Calculated properties

tetragonal Ba<sub>4</sub>Ca<sub>3</sub>Mg (P4/mmm) was studied in r2SCAN, where its elastic stiffness C11 equals 20.8 GPa, its elastic stiffness C12 equals 6.3 GPa, its elastic stiffness C13 equals 11.5 GPa, its elastic stiffness C33 equals 14.4 GPa, its elastic stiffness C44 equals 13.5 GPa and its elastic stiffness C66 equals 5.5 GPa.
Within r2SCAN, orthorhombic Cu<sub>3</sub>FeSe<sub>4</sub> (Pmn2<sub>1</sub>) is found to have an elastic stiffness C11 of 87.5 GPa, an elastic stiffness C12 of 59.4 GPa, an elastic stiffness C13 of 57.0 GPa, an elastic stiffness C22 of 87.5 GPa, an elastic stiffness C23 of 56.6 GPa and an elastic stiffness C33 of 126 GPa.
Within r2SCAN, orthorhombic CaAg<sub>2</sub>SnS<sub>4</sub> (I222) is found to have an elastic stiffness C44 of 4.0 GPa, an elastic stiffness C55 of 8.6 GPa and an elastic stiffness C66 of 2.9 GPa.
Within r2SCAN, triclinic Ca<sub>3</sub>AgC (P-1) is found to have an elastic stiffness C11 of 40.6 GPa, an elastic stiffness C12 of 25.3 GPa, an elastic stiffness C13 of 16.6 GPa, an elastic stiffness C22 of 42.0 GPa, an elastic stiffness C23 of 14.6 GPa and an elastic stiffness C33 of 40.0 GPa.
Within r2SCAN, rhombohedral AuRhSe<sub>2</sub> (R-3m) is found to have an elastic stiffness C11 of 121 GPa, an elastic stiffness C12 of 52.3 GPa, an elastic stiffness C13 of 76.5 GPa, an elastic stiffness C33 of 276 GPa, an elastic stiffness C44 of 12.8 GPa and an elastic stiffness C14 of -0.7 GPa.
monoclinic GeTa<sub>2</sub>O<sub>6</sub> (Cc) was studied in r2SCAN, where its elastic stiffness C11 equals 218 GPa, its elastic stiffness C12 equals 82.7 GPa, its elastic stiffness C13 equals 58.3 GPa, its elastic stiffness C22 equals 219 GPa, its elastic stiffness C23 equals 97.1 GPa and its elastic stiffness C33 equals 218 GPa.
Within r²SCAN+U, triclinic ZnFeO<sub>3</sub> (P-1) is found to have an elastic stiffness C44 of 30.3 GPa, an elastic stiffness C55 of 44.5 GPa, an elastic stiffness C66 of 81.2 GPa, an elastic stiffness C14 of 21.2 GPa, an elastic stiffness C15 of 19.9 GPa and an elastic stiffness C16 of 16.3 GPa.
trigonal CaRu<sub>2</sub>O<sub>6</sub> (P-31m) was studied in r2SCAN, where its elastic stiffness C11 equals 241 GPa, its elastic stiffness C12 equals 123 GPa, its elastic stiffness C13 equals 71.2 GPa, its elastic stiffness C33 equals 106 GPa, its elastic stiffness C44 equals 46.2 GPa and its elastic stiffness C15 equals 10.5 GPa.
orthorhombic BiAlS<sub>3</sub> (Ama2) was studied in r²SCAN+rVV10 (remark: elastically unstable), where its elastic stiffness C44 equals -9.0 GPa, its elastic stiffness C55 equals 29.1 GPa and its elastic stiffness C66 equals -7.1 GPa.
Within r²SCAN+U+rVV10, CoPO3F·3H2O (P-1) is found to have an elastic stiffness C11 of 84.9 GPa, an elastic stiffness C12 of 30.9 GPa, an elastic stiffness C13 of 32.3 GPa, an elastic stiffness C22 of 78.7 GPa, an elastic stiffness C23 of 26.8 GPa and an elastic stiffness C33 of 81.8 GPa.
Hf4NbZn3 (P4/mmm) was studied in r2SCAN (remark: elastically unstable), where its elastic stiffness C11 equals 126 GPa, its elastic stiffness C12 equals 143 GPa, its elastic stiffness C13 equals 109 GPa, its elastic stiffness C33 equals 142 GPa, its elastic stiffness C44 equals 81.4 GPa and its elastic stiffness C66 equals 73.0 GPa.
Within r²SCAN+rVV10, triclinic C<sub>30</sub>H<sub>46</sub> (P-1) is found to have an elastic stiffness C24 of 2.3 GPa, an elastic stiffness C25 of -2.0 GPa, an elastic stiffness C26 of 3.2 GPa, an elastic stiffness C34 of 3.9 GPa, an elastic stiffness C35 of -4.6 GPa and an elastic stiffness C36 of -1.5 GPa.
Within r2SCAN, hexagonal Zr<sub>5</sub>Ge<sub>3</sub>Si (P6<sub>3</sub>/mcm) is found to have an elastic stiffness C11 of 260 GPa, an elastic stiffness C12 of 76.2 GPa, an elastic stiffness C13 of 69.1 GPa, an elastic stiffness C33 of 229 GPa and an elastic stiffness C44 of 85.8 GPa.
MoNiP2 (P63/mmc) was studied in r2SCAN, where its elastic stiffness C11 equals 319 GPa, its elastic stiffness C12 equals 132 GPa, its elastic stiffness C13 equals 132 GPa, its elastic stiffness C33 equals 370 GPa and its elastic stiffness C44 equals 150 GPa.
Within r²SCAN+U, monoclinic CsMnP<sub>4</sub>O<sub>12</sub> (P2<sub>1</sub>) is found to have an elastic stiffness C11 of 67.5 GPa, an elastic stiffness C12 of 20.6 GPa, an elastic stiffness C13 of 29.2 GPa, an elastic stiffness C22 of 80.7 GPa, an elastic stiffness C23 of 14.9 GPa and an elastic stiffness C33 of 52.8 GPa.
Within r²SCAN+U, triclinic Zn<sub>9</sub>Mn<sub>3</sub>(PO<sub>4</sub>)<sub>8</sub> (P-1) is found to have an elastic stiffness C11 of 171 GPa, an elastic stiffness C12 of 70.8 GPa, an elastic stiffness C13 of 69.8 GPa, an elastic stiffness C22 of 128 GPa, an elastic stiffness C23 of 37.7 GPa and an elastic stiffness C33 of 120 GPa.
Within r²SCAN+rVV10, triclinic Lu<sub>2</sub>Te<sub>5</sub>O<sub>13</sub> (P-1) is found to have an elastic stiffness C44 of 25.5 GPa, an elastic stiffness C55 of 40.8 GPa, an elastic stiffness C66 of 28.3 GPa, an elastic stiffness C14 of 8.3 GPa, an elastic stiffness C15 of -2.7 GPa and an elastic stiffness C16 of -0.4 GPa.
hexagonal Ho<sub>3</sub>Mn<sub>3</sub>Ga<sub>2</sub>Si (P-62m) was studied in r2SCAN, where its elastic stiffness C11 equals 137 GPa, its elastic stiffness C12 equals 38.6 GPa, its elastic stiffness C13 equals 56.4 GPa, its elastic stiffness C33 equals 131 GPa and its elastic stiffness C44 equals 79.9 GPa.
Within r²SCAN+U+rVV10, monoclinic MgCo<sub>2</sub>Mn<sub>4</sub>O<sub>12</sub> (C2) (remark: elastically unstable) is found to have an elastic stiffness C11 of 355 GPa, an elastic stiffness C12 of 75.8 GPa, an elastic stiffness C13 of 29.7 GPa, an elastic stiffness C22 of 349 GPa, an elastic stiffness C23 of 18.9 GPa and an elastic stiffness C33 of 79.9 GPa.
orthorhombic ZrRuGe (Ima2) was studied in r2SCAN, where its elastic stiffness C44 equals 99.8 GPa, its elastic stiffness C55 equals 111 GPa and its elastic stiffness C66 equals 114 GPa.
Within r²SCAN+rVV10, tetragonal Ba<sub>5</sub>Bi<sub>3</sub>F (I4/mcm) is found to have an elastic stiffness C11 of 52.3 GPa, an elastic stiffness C12 of 14.3 GPa, an elastic stiffness C13 of 19.2 GPa, an elastic stiffness C33 of 41.8 GPa, an elastic stiffness C44 of 19.5 GPa and an elastic stiffness C66 of 23.5 GPa.
Within r2SCAN, trigonal Hf<sub>6</sub>C<sub>2</sub>N<sub>3</sub> (P-31m) is found to have an elastic stiffness C11 of 450 GPa, an elastic stiffness C12 of 139 GPa, an elastic stiffness C13 of 94.1 GPa, an elastic stiffness C33 of 488 GPa, an elastic stiffness C44 of 122 GPa and an elastic stiffness C15 of 21.9 GPa.
Within r²SCAN+rVV10, Sc2BiTe (R-3m) is found to have an elastic stiffness C11 of 116 GPa, an elastic stiffness C12 of 35.3 GPa, an elastic stiffness C13 of 49.8 GPa, an elastic stiffness C33 of 101 GPa, an elastic stiffness C44 of 54.7 GPa and an elastic stiffness C14 of 20.4 GPa.
Within r2SCAN, orthorhombic SrMnAl<sub>4</sub> (Pmma) is found to have an elastic stiffness C11 of 132 GPa, an elastic stiffness C12 of 45.9 GPa, an elastic stiffness C13 of 19.5 GPa, an elastic stiffness C22 of 113 GPa, an elastic stiffness C23 of 35.6 GPa and an elastic stiffness C33 of 69.3 GPa.
Within r²SCAN+rVV10 and r²SCAN, orthorhombic Sr<sub>2</sub>MgBiSb (Cmc2<sub>1</sub>) is found to have an elastic stiffness C11 of 78.1 GPa, an elastic stiffness C12 of 25.4 GPa, an elastic stiffness C13 of 24.1 GPa, an elastic stiffness C22 of 57.7 GPa, an elastic stiffness C23 of 21.9 GPa and an elastic stiffness C33 of 38.1 GPa.
Within r²SCAN+rVV10, monoclinic BaSb<sub>3</sub> (C2/m) is found to have an elastic stiffness C44 of 15.1 GPa, an elastic stiffness C55 of 24.5 GPa, an elastic stiffness C66 of 27.1 GPa, an elastic stiffness C15 of 4.2 GPa, an elastic stiffness C25 of -2.1 GPa and an elastic stiffness C35 of 2.9 GPa.
orthorhombic BaAu<sub>2</sub>InS<sub>4</sub> (I222) was studied in r²SCAN+rVV10, where its elastic stiffness C11 equals 102 GPa, its elastic stiffness C12 equals 42.4 GPa, its elastic stiffness C13 equals 27.5 GPa, its elastic stiffness C22 equals 69.1 GPa, its elastic stiffness C23 equals 26.0 GPa and its elastic stiffness C33 equals 56.8 GPa.
monoclinic Hf<sub>5</sub>N<sub>2</sub> (C2/c) was studied in r2SCAN, where its elastic stiffness C11 equals 296 GPa, its elastic stiffness C12 equals 140 GPa, its elastic stiffness C13 equals 76.9 GPa, its elastic stiffness C22 equals 252 GPa, its elastic stiffness C23 equals 147 GPa and its elastic stiffness C33 equals 294 GPa.
Within r2SCAN, ScGaO3 (P63/mmc) is found to have an elastic stiffness C11 of 321 GPa, an elastic stiffness C12 of 158 GPa, an elastic stiffness C13 of 146 GPa, an elastic stiffness C33 of 293 GPa and an elastic stiffness C44 of 115 GPa.
Within r2SCAN, monoclinic Cd<sub>4</sub>SiS<sub>6</sub> (Cc) is found to have an elastic stiffness C11 of 68.3 GPa, an elastic stiffness C12 of 31.2 GPa, an elastic stiffness C13 of 26.3 GPa, an elastic stiffness C22 of 65.6 GPa, an elastic stiffness C23 of 29.3 GPa and an elastic stiffness C33 of 71.2 GPa.
Within r2SCAN, monoclinic La<sub>2</sub>Zn<sub>2</sub>N<sub>3</sub> (C2/m) is found to have an elastic stiffness C46 of -4.1 GPa.
orthorhombic B1 Cu1 Pt2 (Cmcm, no. 63) was studied in r2SCAN, where its elastic stiffness C44 equals 64.7 GPa, its elastic stiffness C55 equals 74.5 GPa and its elastic stiffness C66 equals 117 GPa.